DFT results

compound	space group	method	volume of the conventional unit cell [Å³]	number of atoms in the cell
Hf<sub>6</sub>N<sub>2</sub>O	#162	r2SCAN+rVV10	136.3	9